When tetragonal Fe2Ni9Sn in P4/mmm, No. 123 is calculated with r2SCAN, the μ_0M_s is 0.97 T and the electron spin polarisation at ε_F is -54 %. We ran r²SCAN+rVV10 on orthorhombic Gd(OH)2Cl in Pnma, No. 62 and found that its μ_0M_s is 0.57 T. We ran r²SCAN+rVV10 on monoclinic Cs3CdPu2S6 in C2/m, No. 12 and found that its μ_0M_s is 0.30 T and its electron spin polarisation at ε_F is 100 %. When LaFe2Ni3 in P6/mmm is calculated with r2SCAN, the μ_0M_s is 0.93 T and the electron spin polarisation at ε_F is -21 %.